Calculated properties

DFT (r2SCAN) run on VFeH in P4/nmm finished: cell volume V (Z = 2) = 55.92 Å³
HSE06+D3 run on Li2SrS2 in Pnma finished: cell volume V = 357.0 Å³, number of formula units Z = 4
r²SCAN+SOC run on MoCuZn in P4mm finished: cell volume V = 81.40 Å³, number of formula units Z = 2, volume per atom = 13.57 Å³
PET-OMAD-S+D3(BJ) (machine-learned potential) run on SnF4 in C2/c finished: cell volume V = 234.3 Å³, number of formula units Z = 4
DFT (r2SCAN) run on TiNbNi2 in R3m finished: cell volume V (hexagonal axes, Z = 39) = 2117 Å³, volume per atom = 13.57 Å³
SevenNet-l3i5 (machine-learned potential) run on Ruddlesden–Popper Ba3Zr2O7 finished: cell volume V (Z = 2) = 400.0 Å³
r²SCAN+rVV10 run on MgIn3Bi2 in I4_1/amd finished: cell volume V (Z = 4) = 674.4 Å³, volume per atom = 28.10 Å³
DFT-PBE run on PbZnSe2 in R-3m finished: cell volume V (hexagonal axes) = 291.6 Å³, number of formula units Z = 3
r²SCAN0 run on rhombohedral CsGeBr3 in R3m finished: cell volume V (hexagonal axes, 15 atoms) = 559.5 Å³
r²SCAN+U run on Cs2NiPdF6 in I4/mmm finished: cell volume V = 341.6 Å³, number of atoms in the cell = 20
hybrid DFT (HSE06) run on La2Ti2O7 in P21 finished: cell volume V = 557.0 Å³, number of formula units Z = 4
MS0 run on TiAuAl in F-43m finished: cell volume V (Z = 4) = 221.5 Å³
DFT-PBEsol run on Au2Cu3NiBi2 in Amm2 finished: cell volume V (Z = 2) = 272.8 Å³, volume per atom = 17.05 Å³
DFT (LDA) run on AlB2-type TiB2 in P6/mmm finished: cell volume V (3 atoms) = 24.59 Å³, volume per atom = 8.197 Å³
hybrid DFT (HSE06) run on ordered SrZn2Al0.5Ga0.5Ge in Amm2 finished: cell volume V = 412.5 Å³, number of atoms in the cell = 20
DFT (LDA) run on Sc2SbAsS6 in Pm finished: cell volume V = 209.4 Å³, number of formula units Z = 1
DFT (r2SCAN) run on SrNbO3F in Cmc2_1 finished: cell volume V = 336.0 Å³, number of formula units Z = 4
r²SCAN+U+rVV10 run on Ag2VO(SO4)2 in Cc finished: cell volume V (Z = 4) = 704.5 Å³
DFT-PBEsol run on VAu2 in Immm (remark: not the ground state) finished: cell volume V (Z = 2) = 95.45 Å³
HISS run on CuAg in P2_1/m finished: cell volume V = 59.95 Å³, number of formula units Z = 2
DFT (r2SCAN) run on Hf3Zn in Pm-3m finished: cell volume V = 78.98 Å³, number of atoms in the cell = 4
vdW-DF-cx run on zinc-blende CdS finished: cell volume V (8 atoms) = 199.5 Å³
SevenNet-l3i5 (machine-learned potential) run on HfZr2TiN4 in I-4m2 finished: cell volume V = 184.6 Å³, number of formula units Z = 2
hybrid DFT (HSE06) run on W2RuCo2Si4 in P3m1 finished: cell volume V = 128.1 Å³, number of formula units Z = 1